{"formula": "LaNiSn", "sg": "Pnma, No. 62", "xc": "r2SCAN meta-GGA", "unit cell volume (12 atoms) [Å³]": 269.2}
{"formula": "DyNiGa₅", "sg": "P4/mmm, No. 123", "xc": "r2SCAN meta-GGA", "unit cell volume (Z = 1) [Å³]": 119.4}
{"formula": "NiInSn", "sg": "R3m, No. 160", "xc": "SevenNet-0 (machine-learned potential)", "unit cell volume (hexagonal axes, Z = 3) [Å³]": 184.2}
{"formula": "ThCo₂Si₂", "sg": "I4/mmm, No. 139", "xc": "r2SCAN meta-GGA", "unit cell volume [Å³]": 156.5, "number of atoms in the cell": 10}
{"formula": "VCo₂", "sg": "P4₂/mnm, No. 136", "xc": "r2SCAN meta-GGA", "unit cell volume [Å³]": 342.0, "number of formula units Z": 10}
{"formula": "K₂TlInBr₄", "sg": "P2/m, No. 10", "xc": "MACE-MPA-0 (machine-learned potential)", "unit cell volume (8 atoms) [Å³]": 307.2, "volume per atom [Å³]": 38.40}
{"formula": "KPt₂Se₃", "sg": "R-3m, No. 166", "xc": "PET-MAD-S 1.6 (machine-learned potential)", "unit cell volume (hexagonal axes) [Å³]": 929.4, "number of formula units Z": 6}
{"formula": "Sr₂LuCr₃O₈", "sg": "P4/mmm, No. 123", "xc": "PBE+U", "unit cell volume (14 atoms) [Å³]": 175.8}
{"formula": "Sn₄GeSe₁₀", "sg": "C2/m, No. 12", "xc": "DFT-LDA", "unit cell volume [Å³]": 719.3, "number of formula units Z": 2}
{"formula": "CaPbO₂", "sg": "P4/nmm, No. 129", "xc": "r2SCAN meta-GGA", "unit cell volume (8 atoms) [Å³]": 132.0, "volume per atom [Å³]": 16.50}
{"formula": "InGaTe2", "sg": "P-6m2", "xc": "PET-OMat-S+D3(BJ) (machine-learned potential)", "unit cell volume [Å³]": 259.7, "number of formula units Z": 2, "volume per atom [Å³]": 32.46}
{"formula": "Ga2GeSiO7", "sg": "Cm", "xc": "DFT (PBE)", "unit cell volume (Z = 2) [Å³]": 252.4, "volume per atom [Å³]": 11.47}